Simulation summary

## hexagonal AlRh6Si4 (P-6m2)
BLYP results
density of states within about 0.4 eV of the Fermi energy: 0.461 states/eV per atom

## hexagonal magnesium diboride
HISS results
density of states within about 0.4 eV of the Fermi energy: 0.150 states/eV per atom

## monoclinic Li3MgRh4Zn4 (Cm)
r2SCAN+SOC results
density of states within about 0.4 eV of the Fermi energy: 0.413 states/eV per atom

## trigonal N3TiVZr (P3m1), substitutional Ta impurity at the Zr site, 1 in 4
PBEsol results
remark: doubtful: the cells may differ in a second way, such as a distortion that only some of them made, so their differences needn't come from the stated change
density of states within about 0.4 eV of the Fermi energy: 0.479 states/eV per atom

## PuAl3 (Pm-3m)
mTASK results
remark: not the ground state
density of states within about 0.4 eV of the Fermi energy: 1.299 states/eV per atom
spin polarization near E_F: 72.05 %
highest spin magnetic moment among all atomic sites: 5.308 Bohr magnetons

## Ba3Ag3Cd2GaGe6 (F222)
optB88-vdW results
density of states within about 0.4 eV of the Fermi energy: 0.289 states/eV per atom

## trigonal S2Se2SnTa (P-3m1)
rSCAN results
density of states within about 0.4 eV of the Fermi energy: 0.289 states/eV per atom

## trigonal Ca3SrZn8 (P3m1), neutral H at an interstitial site, 36-atom cell
HSE06 results
density of states within about 0.4 eV of the Fermi energy: 0.359 states/eV per atom

## MgLaAg (P-62m)
BEEF-vdW results
density of states within about 0.4 eV of the Fermi energy: 1.042 states/eV per atom

## monoclinic Al5HfRh6 (C2/m), neutral Al monovacancy (site 2 of 3), 36-atom cell
v2-sregTM results
density of states within about 0.4 eV of the Fermi energy: 0.293 states/eV per atom

## rhombohedral Cd3Ir3Nb2 (R-3m), 2 + 2 superlattice
PBEsol results
density of states within about 0.4 eV of the Fermi energy: 0.512 states/eV per atom

## tetragonal Ba3Pd4Zn4 (I-42m)
r2SCAN results
density of states within about 0.4 eV of the Fermi energy: 0.528 states/eV per atom